Q: What does DFT-r2SCAN give for orthorhombic Ca2Si (space group #62)?
A: The cell volume V (Z = 4) is 330.5 Å³.

Q: What does mBEEF give for PtBr3 (space group P321)?
A: The unit-cell volume is 339.4 Å³, the number of atoms in the cell is 12 and the volume per atom is 28.28 Å³.